| Crystal | Symmetry | Method | Result |
|---|---|---|---|
| HfIn | C2/m, no. 12 | r2SCAN | volume-normalised absorption cross-section of a small spherical particle in water over 400–700 nm 12 μm²/μm³; volume-normalised absorption cross-section of a small spherical particle in water over 700–1350 nm 4.7 μm²/μm³ |
| PdCu₆Au | P6̄m2, no. 187 | r2SCAN | bare intraband plasma frequency ħω_p 6.87 eV; lowest principal unscreened plasma frequency 6.44 eV; −Re(ε)/Im(ε) at a wavelength of 633 nm 0.81; percentage of solar radiation absorbed by an opaque slab 27 %; visible light transmission (VLT) through a 10 nm film 31 %; hyperbolic window width 0.00 eV |